We ran r2SCAN on LaTiO₂N (P3̄m1) and found that its crystal density is 6.28 g/cm³, its energy above the convex hull of competing phases is 44 meV atom⁻¹ and its atomisation energy per atom is 6.77 eV atom⁻¹.
When Rb₂TlBiF₆ (Fm3̄m) is calculated with r2SCAN+rVV10, the crystal density is 5.18 g/cm³, the energy above the convex hull of competing phases is 119 meV atom⁻¹ and the atomisation energy per atom is 3.74 eV atom⁻¹.